First-principles data

Within DFT-HSE06, Mn substituting for Fe in H2FePO5 (space group C2/c) (1 in 4) (remark: not the ground state) is found to have a substitution energy of -0.65 eV.
trigonal ordered W<sub>0.5</sub>Mo<sub>0.5</sub>S<sub>1.75</sub>Se<sub>0.25</sub> (space group P3m1) ((0001) in-plane biaxial strain of +1.5%, no out-of-plane cell relaxation) was studied in HSE06+D3(BJ), where its lowest optical phonon at the zone centre (negative if imaginary) equals 22.44 cm⁻¹.
Within DFT-HSE06, a C<sub>i</sub> center in non-crystalline Hf–Si–N–O (18.2 at.% Hf, 18.2 at.% Si, 18.2 at.% N and 45.5 at.% O) (avg. over sites) (remark: this method failed its lab check in oxides; a learned potential made the glass) is found to have an effective correlation energy U (charge +2) of 2.16 eV, an effective correlation energy U (charge +1) of -0.36 eV, an effective correlation energy U (charge 0) of 0.70 eV, an effective correlation energy U (charge -1) of -0.18 eV and an effective correlation energy U (charge -2) of 1.73 eV.
Within DFT-HSE06, tetragonal Ge5 Si1 (space group I-4m2) ((001) in-plane biaxial strain of +1.6%, no out-of-plane cell relaxation) is found to have a calculated smallest direct gap of 0.947 eV, an energy relative to the unstrained cell of 4.562 meV/atom and a mean in-plane stress, positive in tension of 2.412 GPa.
Within DFT-r2SCAN, La2NiGe (space group P21/m) is found to have an electrons per atom (filled shells, Ge 4s) of 1.4, a band centre from the Fermi level (filled shells, Ge 4s) of -8.30 eV, an electrons per atom (filled shells, Ge 4p) of 3.0 and a band centre from the Fermi level (filled shells, Ge 4p) of -2.12 eV.
Mn3Nb(PO4)6 (space group R3) was studied in r²SCAN+U, where its field gradient Vzz (Nb) equals 0.04 ×10²¹ V/m², its field gradient's asymmetry (Nb) equals 0.00, its quadrupole coupling size (Nb) equals 0.347 MHz and its highest NQR line (Nb) equals 0.058 MHz.
Within r²SCAN+rVV10, YZrBi (space group P4/nmm) is found to have a nearest neighbours (Zr–Zr) of 3.07 Å, a nearest neighbours (Zr–Bi) of 3.11 Å and a nearest neighbours (Y–Bi) of 3.16 Å.
Within DFT-HSE06, a Ca<sub>i</sub> center in breyite (CaSiO<sub>3</sub>) (remark: further charges may be stable) is found to have a transition level above valence band (+2/+1) of 5.01 eV, a transition level below conduction band (+2/+1) of 1.60 eV, a transition level above valence band (+1/0) of 6.13 eV and a transition level below conduction band (+1/0) of 0.48 eV.
tetragonal Be1 Ca2 O7 Si2 (space group P-42<sub>1</sub>m) was studied in r²SCAN shifted to the HSE06 gap, where its onset of direct absorption at 1 per μm equals 7.42 eV, its calculated onset above band gap equals 0.53 eV, its onset of direct absorption at 10 per μm equals 8.12 eV, its direct absorption at 589 nm equals 0.00 per μm and its efficiency of an ideal solar cell 0.5 μm thick by direct absorption equals 0.0 %.
a KTbS<sub>2</sub>(10-14) [R-3m]/Cs<sub>2</sub>HgO<sub>2</sub>(101) [I4/mmm] stack, fit 2 was studied in r²SCAN+rVV10, where its work of separation equals 0.479 J/m², its shortest distance across equals 2.18 Å and its interface dipole equals 2.58 eV.
monoclinic KVO<sub>2</sub>(SeO<sub>4</sub>)·3H<sub>2</sub>O (space group P2<sub>1</sub>) was studied in DFT-r2SCAN, where its vibrational free energy (50 K) equals 152 meV/atom, its vibrational free energy (100 K) equals 150 meV/atom, its vibrational free energy (200 K) equals 141 meV/atom, its vibrational free energy (298 K) equals 127 meV/atom, its vibrational free energy (600 K) equals 54 meV/atom and its vibrational free energy (1000 K) equals -89 meV/atom.
orthorhombic Co1 Cu1 Ni1 Sn1 (space group Amm2) (1:1 superlattice) was studied in PET-OMat-S (machine-learned potential), where its volume equals 13.2 Å³/atom.
cubic Ni1 Y2 Zn1 (space group Fm-3m) was studied in DFT-r2SCAN, where its bulk modulus equals 77 GPa.
monoclinic Cd1 Cu2 Ge1 S3 Te1 (space group Cm) was studied in DFT-r2SCAN, where its static dielectric constant equals 12.4.
Within DFT-r2SCAN, Cu13Zn3 (space group P-6m2) is found to have a colour CIELAB (L*) of 90, a colour CIELAB (a*) of 1, a colour CIELAB (b*) of 9 and a colour CIELAB (C*) of 10.
Within HISS, Cu2AsTe (space group P-6m2) is found to have a lowest optical phonon at the zone centre (negative if imaginary) of 63.83 cm⁻¹.
Hole-type charge carriers in orthorhombic Ca1 N2 Ti1 (space group Pmmn) was studied in HSE06 with spin–orbit coupling, where its highest power factor over relaxation time (300 K) equals 8.4 ×10¹⁰ W/(m K² s), its highest power factor over relaxation time (600 K) equals 29 ×10¹⁰ W/(m K² s) and its highest power factor over relaxation time (900 K) equals 61 ×10¹⁰ W/(m K² s).
Within DFT-r2SCAN, MgZnO2 (space group Pna21) is found to have a largest Pockels coefficient of 3.27 pm/V, a largest n3r of 20.7 pm/V and a largest n3r over the permittivity along the field of 2.70 pm/V.
Within r²SCAN+rVV10, monoclinic Be1 K1 Sb1 Se3 (space group P2<sub>1</sub>/m) is found to have a quadrupole coupling size (Be) of 0.167 MHz, a highest NQR line (Be) of 0.083 MHz, a field gradient Vzz (Sb) of -14.5 ×10²¹ V/m², a field gradient's asymmetry (Sb) of 0.23, a quadrupole coupling size (Sb) of 191 MHz and a highest NQR line (Sb) of 56.6 MHz.
Within r²SCAN+rVV10 with HSE06 band edges, yttrium indium oxide (10-10) [P6<sub>3</sub>cm] with a silicon carbide (100) [F-43m] overlayer is found to have a valence offset (film less substrate) of 2.39 eV and a conduction offset (film less substrate) of 1.04 eV.
Within DFT-r2SCAN, CsBaPuO4 (space group I4mm) is found to have a hole mass (in the ab plane) of 3.0 m_e.
orthorhombic Ag1 Ba1 In1 Sr1 (space group Amm2) was studied in DFT-r2SCAN, where its states at the Fermi level per eV per atom of its element (Ba 5d) equals 0.85, its states at the Fermi level per eV per atom of its element (Sr 4d) equals 0.67, its states at the Fermi level per eV per atom of its element (Ag 4d) equals 0.042, its states at the Fermi level per eV per atom of its element (In 5s) equals 0.021 and its states at the Fermi level per eV per atom of its element (In 5p) equals 1.17.
Within DD-RSH-CAM, a V<sub>O</sub> center in cubic Bi12 O20 Sn1 (space group I23) (Wyckoff 8c, x = 0.19, y = 0.19, z = 0.19) (remark: further charges may be stable) is found to have a transition level above valence band (+2/0) of 2.97 eV and a transition level below conduction band (+2/0) of 1.18 eV.
orthorhombic Ga1 Pb1 S3 Tl1 (space group Cmcm) was studied in r²SCAN+rVV10 shifted to the HSE06 gap, where its refractive index at 589 nm (along a) equals 3.20, its refractive index at 589 nm (along b) equals 3.14 and its refractive index at 589 nm (along c) equals 3.44.